Computed values

We ran DFT-r2SCAN on CaMgZn2Al2 [P-3m1, #164] and found that its cell volume V is 118.9 Å³, its number of atoms in the cell is 6 and its volume per atom is 19.82 Å³.